DFT results

B2PN (Cm) / GFN1-xTB (tight binding) / cell volume V: 142.3 Å³ / number of formula units Z: 4 / volume per atom: 8.891 Å³
NbPd2Cu2 (C2/m) / r2SCAN / cell volume V: 140.7 Å³ / number of formula units Z: 2 / volume per atom: 14.07 Å³
HfZrPdPtSi2 (Pmc21) / CHGNet 0.3.0 (machine-learned potential) / cell volume V: 197.9 Å³ / number of formula units Z: 2
Ti2SnN (R3m) / PET-OMat-S (machine-learned potential) / cell volume V (hexagonal axes, Z = 3): 173.8 Å³ / volume per atom: 14.48 Å³
TlGaTeSe (P4/mbm) / MACE-MPA-0 (machine-learned potential) / cell volume V (Z = 4): 488.6 Å³
ZrNiGe2 (P4/nmm) / LDA / cell volume V: 124.3 Å³ / number of atoms in the cell: 8
Ca2MgBi2 (P21/c) / r²SCAN+rVV10 / cell volume V (20 atoms): 624.4 Å³
Ca4GeSe5 (I4) / PET-OMAD-S (machine-learned potential) / cell volume V (20 atoms): 495.9 Å³
W3Re4Ir (P-6m2) / r2SCAN / cell volume V: 120.6 Å³ / number of formula units Z: 1
Mg3Cd3Zn2O8 (Pmm2) / PBE / cell volume V: 181.6 Å³ / number of atoms in the cell: 16 / volume per atom: 11.35 Å³
Sr2NBr (R-3m) / PET-MAD-S 1.6 (machine-learned potential) / cell volume V (hexagonal axes, Z = 3): 295.5 Å³ / volume per atom: 24.63 Å³
MgCdSe2 (I-42d) / r²SCAN+rVV10 / cell volume V: 434.6 Å³ / number of formula units Z: 4
CrPtF6 (P-1) / r2SCAN / cell volume V: 97.81 Å³ / number of atoms in the cell: 8
V3Ta2NbC6 (P4mm) / HSE12 / cell volume V: 119.8 Å³ / number of atoms in the cell: 12 / volume per atom: 9.983 Å³
AuAg2S2 (I4/mmm) / PBEsol / cell volume V (10 atoms): 197.9 Å³ / volume per atom: 19.79 Å³
Nb4CN2 (I4/mmm) / PET-OMAD-S (machine-learned potential) / cell volume V (Z = 2): 166.7 Å³